Simulation summary

In the lab, CaHBr (P4/nmm) shows a density of 3.41 g/cm³ (PbFCl type). PbFCl-type calcium hydride bromide was studied in r²SCAN+rVV10, where its energy above hull equals 0.0 meV/atom, its cohesive energy equals 3.56 eV/atom and its density equals 3.47 g/cm³.
Within r²SCAN+rVV10, Rb2Pu2HfSe6 (C2/m) is found to have an energy above hull of 9 meV/atom, a cohesive energy of 4.64 eV/atom, a density of 6.14 g/cm³ and a formation energy with spin-orbit coupling of -1.721 eV/atom.
Within r²SCAN+rVV10, BaAg2RuBr8 (No. 2) is found to have an energy above hull of 43 meV/atom, a cohesive energy of 3.15 eV/atom and a density of 5.31 g/cm³.
Ca2La3Sb3O14 (No. 166) was studied in r2SCAN meta-GGA, where its energy above hull equals 0.0 meV/atom, its cohesive energy equals 5.66 eV/atom, its density equals 5.90 g/cm³ and its formation energy with spin-orbit coupling equals -2.779 eV/atom.
Within r2SCAN meta-GGA, Li2CdGeS4 (Pmn21) is found to have an energy above hull of 0.0 meV/atom, a cohesive energy of 3.49 eV/atom and a density of 3.18 g/cm³.
Within r²SCAN+rVV10, C22H18N4O4 (No. 2) is found to have an energy above hull of 213 meV/atom, a cohesive energy of 5.21 eV/atom and a density of 1.57 g/cm³.
Fr2LiMoF6 (Fm-3m) was studied in r²SCAN+U, where its energy above hull equals 32 meV/atom, its density equals 6.41 g/cm³ and its formation energy with spin-orbit coupling equals -2.947 eV/atom.
SrCaSnCl6 (P42nm) was studied in r²SCAN+rVV10, where its energy above hull equals 64 meV/atom, its cohesive energy equals 3.98 eV/atom, its density equals 2.76 g/cm³ and its formation energy with spin-orbit coupling equals -2.254 eV/atom.